| compound | space group | system | functional | remark | result |
|---|---|---|---|---|---|
| In1 K1 O2 | R-3m, No. 166 | - | r2SCAN+rVV10 | - | compression modulus 105 GPa |
| C10H11NO2 | P2_1, No. 4 | - | HSE | - | calculated bandgap energy 4.49 eV |
| Cu3 Na1 O2 | Ibam, No. 72 | temperature: 300 | r2SCAN+U | - | phonon thermal conductivity in the c direction at 300 K from the BTE with r2SCAN+U force constants 4.62 W/m·K |
| Si64C17N11O8 glass (at.%, density 2.235 g/cm³) | - | - | r2SCAN+rVV10 | a learned potential made the glass | pressure -5.7 GPa |
| Ba2 Ge1 Se4 | P2_1/m, No. 11 | (001) surface plane, top layer Ba, then Se, from the bulk band edges | r2SCAN+rVV10 | - | surface electron affinity 2.40 eV |
| As3 Ca2 Zn2 | C2/m, No. 12 | holes | r2SCAN + spin-orbit coupling | The undoped crystal's own electrons and holes change the coefficient by 10 μV/K or more up to 10¹⁸ per cm³ at 600 K and up to 10¹⁹ at 900 K, and the second set's often at heavier doping and lower temperature too. Those values hang on the gap, and on giving electrons and holes the same relaxation time. r2SCAN usually makes a gap too narrow. HSE06 gives these bands a gap of 0.80 eV | absolute Seebeck coefficient S(T = 300 K) at doping level N = 1e+18 cm⁻³ 483 μV K⁻¹; absolute Seebeck coefficient S(T = 300 K) at doping level N = 1e+19 cm⁻³ 287 μV K⁻¹; absolute Seebeck coefficient S(T = 300 K) at doping level N = 1e+20 cm⁻³ 106 μV K⁻¹; absolute Seebeck coefficient S(T = 300 K) at doping level N = 1e+21 cm⁻³ 11 μV K⁻¹ |
| Al3 Ni3 Sc2 Zr1 | Amm2, No. 38 | - | r²SCAN | - | plasma frequency ω_p 3.72 eV; Fermi velocity v_F (rms) 3.67 ×10⁵ m/s; ρλ 14.7 ×10⁻¹⁶ Ω m²; lowest Drude plasma frequency 2.74 eV; max. plasma freq. 5.14 eV; product of resistivity and electron mean free path along the most favourable axis 8.22 ×10⁻¹⁶ Ω m² |
| Co4 Sc1 Zn1 | F-43m, No. 216 | - | r²SCAN | - | Sc 3d partial density of states at the Fermi level per eV per Sc atom 0.53; Co 3d partial density of states at the Fermi level per eV per Co atom 1.13; Zn 3d partial density of states at the Fermi level per eV per Zn atom 0.012 |
| Ga1 Ge2 Sc1 Te5 | P3m1, No. 156 | - | optPBE-vdW | - | near-Fermi-level density of states (DOS, window half-width ≈ 0.2 eV) 0.422 states/eV per atom |
| Fe1 O3 S1 | R-3, No. 148 | calculated at 600 K | r2SCAN+U | - | median heat-carrier MFP 9.0 nm; median v_g of heat-carrying phonons 2.9 km/s; thermal-conductivity-weighted median phonon lifetime 2.5 ps |
| Cu1 Ge3 Y1 | P2/m, No. 10 | - | r²SCAN | - | real part of the relative permittivity at 633 nm -1.0; imaginary dielectric function ε_2(633 nm) 25 |
| Ca2CdAsP | Cmc21 | - | r2SCAN+rVV10 | - | average Ca Bader charge 1.43 e; average Cd Bader charge 0.29 e; average As Bader charge -1.60 e; average P Bader charge -1.56 e |